{"compound": "GaAlAsSb(010)", "space_group": "Pmc21", "system": "slab thickness = 21.6 Å", "method": "HSE12s", "surface ionisation energy [eV]": 4.97}
{"compound": "Co5Pd3", "space_group": "R3m", "system": "(11-20) surface, 3.9 Å film", "method": "r2SCAN+rVV10", "remark": "doubtful: it includes the strain energy of another functional's geometry", "surface energy [J/m2]": 2.30}
{"compound": "ZrSeTe", "space_group": "C2/m", "system": "[100] axis strained uniaxially by -0.8%", "method": "rVV10", "lowest optical phonon frequency at Γ (imaginary shown as negative) [cm⁻¹]": 62.44}
{"compound": "BaCa2ZnSe4", "space_group": "Cmcm", "method": "r2SCAN+rVV10", "magnitude of the Ca quadrupole coupling constant [MHz]": 1.27, "highest NQR transition frequency for Ca [MHz]": 0.272, "electric field gradient (EFG) V_zz at zinc nuclei [×10²¹ V/m²]": -1.95, "η_Q(Zn)": 0.47, "magnitude of the Zn quadrupole coupling constant [MHz]": 5.74, "highest NQR transition frequency for Zn [MHz]": 1.66}
{"compound": "a-O0.6667Hf0.1667Si0.1667", "system": "Ag_Hf defect, avg. over sites", "method": "r²SCAN", "remark": "the same calculation in HSE06 failed its lab check; a learned potential made the glass", "(0/−) level relative to the valence band maximum [eV]": 0.58, "(−/2−) level relative to the valence band maximum [eV]": 1.33, "(2−/3−) level relative to the valence band maximum [eV]": 1.66, "(0/2−) level relative to the valence band maximum [eV]": 0.95, "(−/3−) level relative to the valence band maximum [eV]": 1.49}
{"compound": "Zr4CN", "space_group": "Cmmm", "system": "-1% biaxial strain in the (010) plane", "method": "optB86b-vdW", "electronic density of states near the Fermi level (within about 0.2 eV) [states/eV per atom]": 0.628, "ΔE vs. the undeformed cell [meV atom⁻¹]": 4.009, "avg. in-plane stress (+ = tension) [GPa]": -3.742}
{"compound": "Mg14ZnCoO16", "space_group": "Pmmm", "method": "r2SCAN+U", "B/G": 1.34, "longitudinal sound velocity v_L [km/s]": 9.21, "shear wave velocity [km/s]": 5.63, "average sound velocity [km/s]": 6.21, "Debye temperature θ_D [K]": 878, "minimum lattice thermal conductivity κ_min [W m⁻¹ K⁻¹]": 2.6}
{"compound": "Hf3ZrC4", "space_group": "Pm-3m", "method": "GGA-PBEsol", "bulk modulus K [GPa]": 246}